Compound  Symmetry  Case  Theory  Remark  Result
Ge4Se3S  P-1  neutral Se vacancy, site 2i at 0.3 0.81 0.85, Se-rich  r2SCAN+rVV10  -  defect formation energy without geometry optimisation 2.86 eV; variation of the total magnetic moment 0.0 μB
scheelite-type scandium vanadate  I4<sub>1</sub>/a, tetragonal  neutral vacant O site (Va<sub>O</sub>), in the oxygen-rich limit  r2SCAN meta-GGA  -  defect formation energy without geometry optimisation 5.38 eV; variation of the total magnetic moment 2 μB
ordered Cd<sub>0.5</sub>Zn<sub>0.5</sub>Se  R3m, rhombohedral  neutral vacant Zn site (VZn), in the zinc-rich limit  r2SCAN+rVV10  -  defect formation energy without geometry optimisation 3.81 eV; variation of the total magnetic moment 0.0 μB
CoPt<sub>2</sub>S<sub>4</sub>  Imma, orthorhombic  neutral vacant Co site (VCo), in the cobalt-rich limit  r2SCAN meta-GGA  -  defect formation energy without geometry optimisation 2.88 eV; variation of the total magnetic moment 0.0 μB
Ag<sub>6</sub>Au  R-3m, rhombohedral  neutral vacant Au site (VAu), in the gold-rich limit  r2SCAN meta-GGA  -  defect formation energy without geometry optimisation 1.08 eV; variation of the total magnetic moment 0.0 μB
Ag<sub>2</sub>MgS<sub>4</sub>Sn  I-4, tetragonal  neutral vacant Ag site (VAg), Wyckoff position 2a at (0, 0, 0), Ag-rich limit  r2SCAN meta-GGA  -  defect formation energy without geometry optimisation 1.46 eV
ErMn<sub>12</sub>  I-4m2, tetragonal  neutral vacant Er site (VEr), in the erbium-rich limit  r2SCAN meta-GGA  -  defect formation energy without geometry optimisation 4.17 eV; ΔM<sub>tot</sub> (excluding 4f moments) 0.0 μB
Nd2GeO5  P2_1/c, #14  neutral O-site vacancy, Wyckoff 4e, x = 0.39, y = 0.71, z = 0.52, oxygen-rich growth conditions  r2SCAN meta-GGA  -  defect formation energy without geometry optimisation 4.28 eV; ΔM<sub>tot</sub> (excluding 4f moments) 0.0 μB
double perovskite Ba<sub>2</sub>O<sub>6</sub>ScTa  Fm-3m, cubic  neutral vacant Ta site (VTa), in the tantalum-rich limit  r2SCAN meta-GGA  -  defect formation energy without geometry optimisation 20.13 eV; variation of the total magnetic moment 1 μB
Ag2CdGeS4  Pmn21  neutral Ag vacancy, Ag-rich  r2SCAN meta-GGA  -  defect formation energy without geometry optimisation 1.14 eV
A15 V3Si  Pm-3n  neutral Si vacancy, Si-rich  r2SCAN meta-GGA  ends as V on Si's site beside a vacancy of V  defect formation energy without geometry optimisation 5.40 eV
NiPV  Pnma, orthorhombic  neutral vacant P site (Va<sub>P</sub>), in the phosphorus-rich limit  r2SCAN meta-GGA  -  defect formation energy without geometry optimisation 3.74 eV; variation of the total magnetic moment 0.3 μB